Calculated properties

formula, space group, functional, result
In₃Pt₂Ba₄, C2/m, r2SCAN meta-GGA, plasma frequency 2.42 eV; r.m.s. Fermi speed 4.01 ×10⁵ m/s; ρλ 36.7 ×10⁻¹⁶ Ω m²; lowest plasma frequency ωp 1.86 eV; maximum plasma energy ħω_p 3.12 eV; resistivity–mean free path product along the best axis 24.6 ×10⁻¹⁶ Ω m²
Ga₂Sc, Imma, r2SCAN meta-GGA, plasma frequency 4.33 eV; r.m.s. Fermi speed 4.91 ×10⁵ m/s; ρλ 13.7 ×10⁻¹⁶ Ω m²; lowest plasma frequency ωp 4.01 eV; maximum plasma energy ħω_p 4.85 eV; resistivity–mean free path product along the best axis 10.4 ×10⁻¹⁶ Ω m²
TiZr₂N₃, Immm, r2SCAN meta-GGA, plasma frequency 7.28 eV; r.m.s. Fermi speed 7.78 ×10⁵ m/s; ρλ 7.50 ×10⁻¹⁶ Ω m²; lowest plasma frequency ωp 6.64 eV; maximum plasma energy ħω_p 7.88 eV; resistivity–mean free path product along the best axis 6.49 ×10⁻¹⁶ Ω m²
TiTa2Pd, P4mm, r2SCAN meta-GGA, plasma frequency 5.09 eV; r.m.s. Fermi speed 4.72 ×10⁵ m/s; ρλ 9.43 ×10⁻¹⁶ Ω m²; lowest plasma frequency ωp 3.99 eV; maximum plasma energy ħω_p 5.56 eV; resistivity–mean free path product along the best axis 7.99 ×10⁻¹⁶ Ω m²
Co₂La₃Ge₂, Immm, r2SCAN meta-GGA, plasma frequency 2.31 eV; r.m.s. Fermi speed 2.77 ×10⁵ m/s; ρλ 27.7 ×10⁻¹⁶ Ω m²; lowest plasma frequency ωp 2.10 eV; maximum plasma energy ħω_p 2.64 eV; resistivity–mean free path product along the best axis 22.2 ×10⁻¹⁶ Ω m²
AuZr₂B₂, Cmmm, r2SCAN meta-GGA, plasma frequency 5.40 eV; r.m.s. Fermi speed 5.77 ×10⁵ m/s; ρλ 10.7 ×10⁻¹⁶ Ω m²; lowest plasma frequency ωp 4.25 eV; maximum plasma energy ħω_p 6.00 eV; resistivity–mean free path product along the best axis 9.44 ×10⁻¹⁶ Ω m²
Al₂Zn₂Mg₇, C2/m, r2SCAN meta-GGA, plasma frequency 5.99 eV; r.m.s. Fermi speed 8.87 ×10⁵ m/s; ρλ 12.9 ×10⁻¹⁶ Ω m²; lowest plasma frequency ωp 5.51 eV; maximum plasma energy ħω_p 6.44 eV; resistivity–mean free path product along the best axis 11.4 ×10⁻¹⁶ Ω m²
MgIr3B, P-62m, r2SCAN meta-GGA, plasma frequency 3.89 eV; r.m.s. Fermi speed 3.71 ×10⁵ m/s; ρλ 14.3 ×10⁻¹⁶ Ω m²; lowest plasma frequency ωp 2.09 eV; maximum plasma energy ħω_p 6.06 eV; resistivity–mean free path product along the best axis 6.85 ×10⁻¹⁶ Ω m²
Cs2AgU3Se8, Cm, r2SCAN+rVV10, plasma frequency 0.56 eV; r.m.s. Fermi speed 1.94 ×10⁵ m/s; lowest plasma frequency ωp 0.01 eV; maximum plasma energy ħω_p 0.97 eV
Ir₈ScLa₃, R3m, r2SCAN meta-GGA, plasma frequency 2.23 eV; r.m.s. Fermi speed 3.06 ×10⁵ m/s; ρλ 32.1 ×10⁻¹⁶ Ω m²; lowest plasma frequency ωp 2.18 eV; maximum plasma energy ħω_p 2.26 eV; resistivity–mean free path product along the best axis 31.7 ×10⁻¹⁶ Ω m²
AlZnCa, Pnma, r2SCAN meta-GGA, plasma frequency 3.84 eV; r.m.s. Fermi speed 5.12 ×10⁵ m/s; ρλ 18.6 ×10⁻¹⁶ Ω m²; lowest plasma frequency ωp 3.07 eV; maximum plasma energy ħω_p 4.80 eV; resistivity–mean free path product along the best axis 12.4 ×10⁻¹⁶ Ω m²
Ca4Ag2Sn, R-3m, r2SCAN meta-GGA, plasma frequency 3.19 eV; r.m.s. Fermi speed 6.62 ×10⁵ m/s; ρλ 33.0 ×10⁻¹⁶ Ω m²; lowest plasma frequency ωp 3.08 eV; maximum plasma energy ħω_p 3.40 eV; resistivity–mean free path product along the best axis 30.2 ×10⁻¹⁶ Ω m²
Al₂AuZr, Cmcm, r2SCAN meta-GGA, plasma frequency 3.75 eV; r.m.s. Fermi speed 4.04 ×10⁵ m/s; ρλ 15.9 ×10⁻¹⁶ Ω m²; lowest plasma frequency ωp 3.46 eV; maximum plasma energy ħω_p 4.06 eV; resistivity–mean free path product along the best axis 13.2 ×10⁻¹⁶ Ω m²
Nb3Mn2Fe, P4/mmm, r2SCAN meta-GGA, plasma frequency 4.13 eV; r.m.s. Fermi speed 3.81 ×10⁵ m/s; ρλ 13.3 ×10⁻¹⁶ Ω m²; lowest plasma frequency ωp 3.93 eV; maximum plasma energy ħω_p 4.22 eV; resistivity–mean free path product along the best axis 13.0 ×10⁻¹⁶ Ω m²
SrAg2Si2, I4/mmm, r2SCAN meta-GGA, plasma frequency 5.39 eV; r.m.s. Fermi speed 9.05 ×10⁵ m/s; ρλ 15.5 ×10⁻¹⁶ Ω m²; lowest plasma frequency ωp 5.04 eV; maximum plasma energy ħω_p 6.03 eV; resistivity–mean free path product along the best axis 12.6 ×10⁻¹⁶ Ω m²
WSc₆Te₂, P-62m, r2SCAN meta-GGA, plasma frequency 1.97 eV; r.m.s. Fermi speed 2.03 ×10⁵ m/s; ρλ 28.2 ×10⁻¹⁶ Ω m²; lowest plasma frequency ωp 1.85 eV; maximum plasma energy ħω_p 2.17 eV; resistivity–mean free path product along the best axis 22.7 ×10⁻¹⁶ Ω m²
Al₆Cu₆Sc, Immm, r2SCAN meta-GGA, plasma frequency 5.26 eV; r.m.s. Fermi speed 7.79 ×10⁵ m/s; ρλ 14.4 ×10⁻¹⁶ Ω m²; lowest plasma frequency ωp 4.70 eV; maximum plasma energy ħω_p 6.17 eV; resistivity–mean free path product along the best axis 10.5 ×10⁻¹⁶ Ω m²
Sr3Rh2Sn7, Cmmm, r2SCAN meta-GGA, plasma frequency 3.73 eV; r.m.s. Fermi speed 5.34 ×10⁵ m/s; ρλ 19.8 ×10⁻¹⁶ Ω m²; lowest plasma frequency ωp 2.19 eV; maximum plasma energy ħω_p 4.37 eV; resistivity–mean free path product along the best axis 15.0 ×10⁻¹⁶ Ω m²
AuTe₂Br, Cm, r2SCAN+rVV10, plasma frequency 0.88 eV; r.m.s. Fermi speed 3.61 ×10⁵ m/s; ρλ 243 ×10⁻¹⁶ Ω m²; lowest plasma frequency ωp 0.38 eV; maximum plasma energy ħω_p 1.10 eV; resistivity–mean free path product along the best axis 175 ×10⁻¹⁶ Ω m²
ZnNb₃Ta₄, P4/mmm, r2SCAN meta-GGA, plasma frequency 5.66 eV; r.m.s. Fermi speed 4.36 ×10⁵ m/s; ρλ 7.13 ×10⁻¹⁶ Ω m²; lowest plasma frequency ωp 3.48 eV; maximum plasma energy ħω_p 6.48 eV; resistivity–mean free path product along the best axis 5.56 ×10⁻¹⁶ Ω m²
Mg5Ag4Ga, P4/mmm, r2SCAN meta-GGA, plasma frequency 7.46 eV; r.m.s. Fermi speed 11.9 ×10⁵ m/s; ρλ 11.1 ×10⁻¹⁶ Ω m²; lowest plasma frequency ωp 7.09 eV; maximum plasma energy ħω_p 7.63 eV; resistivity–mean free path product along the best axis 10.5 ×10⁻¹⁶ Ω m²
Pt₂MgSc₃, Pmc2₁, r2SCAN meta-GGA, plasma frequency 1.82 eV; r.m.s. Fermi speed 1.63 ×10⁵ m/s; ρλ 27.1 ×10⁻¹⁶ Ω m²; lowest plasma frequency ωp 1.76 eV; maximum plasma energy ħω_p 1.88 eV; resistivity–mean free path product along the best axis 25.1 ×10⁻¹⁶ Ω m²
Pt₂Zr₄O, I4/mmm, r2SCAN meta-GGA, plasma frequency 2.27 eV; r.m.s. Fermi speed 3.16 ×10⁵ m/s; ρλ 33.6 ×10⁻¹⁶ Ω m²; lowest plasma frequency ωp 1.50 eV; maximum plasma energy ħω_p 2.56 eV; resistivity–mean free path product along the best axis 27.8 ×10⁻¹⁶ Ω m²
TbIrIn, P-62m, r2SCAN meta-GGA, plasma frequency 3.20 eV; r.m.s. Fermi speed 3.76 ×10⁵ m/s; ρλ 19.6 ×10⁻¹⁶ Ω m²; lowest plasma frequency ωp 2.59 eV; maximum plasma energy ħω_p 4.16 eV; resistivity–mean free path product along the best axis 11.4 ×10⁻¹⁶ Ω m²